HfPb2GeO8 (space group Imm2) by PET-OMat-S+D3(BJ) (machine-learned potential) (remark: without LO-TO splitting) → highest-frequency Γ mode without LO–TO splitting 722 cm-1
HfRh₂Zn (space group Fm3̄m) by HSE06 hybrid DFT (remark: without LO-TO splitting) → highest-frequency Γ mode without LO–TO splitting 191 cm-1